Calculated properties

| compound | space group | system | functional | remark | result |
|---|---|---|---|---|---|
| VRuB4 | Pmmn | spin-orbit: if heavy | r²SCAN | - | resistivity at 300 K of a square wire 8 nm wide in r2SCAN, with any correction for spin-orbit coupling 14.5 μΩ cm |
| VRhIr | Cmcm | - | r²SCAN | - | states at the Fermi level per eV per atom of its element (V 3d) 1.02; states at the Fermi level per eV per atom of its element (Rh 4d) 0.45; states at the Fermi level per eV per atom of its element (Ir 5d) 0.47 |
| BaCa6V4O17 | R-3m | - | r²SCAN | - | hole mass (in the ab plane) 45 m_e |
| AgNb2PS10 | C2/c | (100) slab, terminated by S over Ag, from the bulk band edges | HSE | - | surface ionization energy 5.87 eV |
| rhodochrosite (MnCO3) | R-3c | -1% uniaxial strain along [0001] | DFT-LDA | - | mean electron mass 1.54 electron masses |
| Y4Bi2SbAs | P2/m | - | r2SCAN+rVV10 | - | nearest neighbours (Y–As) 2.97 Å; nearest neighbours (Y–Sb) 3.05 Å; nearest neighbours (Y–Bi) 3.09 Å |
| NiRhPd4 | C2/m | - | r2SCAN + spin-orbit coupling | - | magnetic anisotropy constant 2.07 MJ/m³; magnetic anisotropy energy 0.55 meV per magnetic atom; magnetic anisotropy field 11 T; magnetic hardness parameter 3.38; bound on the energy product 45 kJ/m³; spin magnetisation 0.48 T |
| Pd6In2P | P-62m | - | r²SCAN | - | resistivity times mean free path along worst axis 18.4 ×10⁻¹⁶ Ω m² |
| TiSi2C3 | P63mc | +2% uniaxial strain along [0001] | r²SCAN | - | lowest optical phonon at the zone centre (negative if imaginary) 53.97 cm⁻¹; mean lattice thermal conductivity at 300 K 120.4 W/(m K); lattice thermal conductivity across the c axis at 300 K 156.1 W/(m K); lattice thermal conductivity along the c axis at 300 K 49.12 W/(m K); mean lattice thermal conductivity at 300 K with a single isotope of each element 135.1 W/(m K) |
| CrNbO4 | I41md | temperature: 600 | r2SCAN+U | - | share of the heat-carrying phonons' scattering that is by four-phonon collisions at 600 K by the Boltzmann equation in r2SCAN+U 14.7 %; free path beyond which half of the heat is carried at 600 K by the Boltzmann equation in r2SCAN+U 13.3 nm |
| β-CaB4O7 | - | vacancy on the O sublattice, site 2a at 0 0.78 0.6, in the growth that favours it most | r2SCAN with HSE06 band edges | - | formation energy with Fermi level at valence band top (charge +2) -5.50 eV; formation energy with Fermi level at valence band top (charge +1) -1.16 eV; formation energy with Fermi level at valence band top (charge 0) 2.43 eV; formation energy with Fermi level at valence band top (charge -1) 8.28 eV; formation energy with Fermi level at valence band top (charge -2) 14.55 eV; formation energy with Fermi level at valence band top (charge -3) 23.20 eV |
| B2 CoAl | Pm-3m | Hf substituting for Al, 12.5% Hf | HSE | - | density of states within about 0.4 eV of the Fermi level 0.319 states/eV per atom; spin polarisation near the Fermi level 2.28 %; largest spin moment on one atom 0.870 μB |
| HfNb2O7 | P21/c | - | r2SCAN+rVV10 | - | density 6.74 g/cm³; energy above competing phases 19 meV/atom; cohesive energy 7.21 eV/atom |
| KIn2TaSe4 | I-42m | - | N12 | - | mean electronic relative permittivity 7.221; long-wavelength refractive index (mean over directions) 2.687 |
| vacancy-ordered double perovskite Cs2TeI6 | - | Sr at the Cs position, in equilibrium with the phases into which the crystal would decompose | r2SCAN+rVV10 with HSE06 band edges | further charges may be stable | formation energy with Fermi level at valence band top (charge +1) 0.22 eV; formation energy with Fermi level at valence band top (charge 0) 1.62 eV; formation energy with Fermi level at valence band top (charge -1) 3.82 eV |
| Mg6Ir3Zn | C2/m | - | r²SCAN | - | states at the Fermi level per eV per atom of its element (Ir 5d) 0.66; states at the Fermi level per eV per atom of its element (Zn 3d) 0.008 |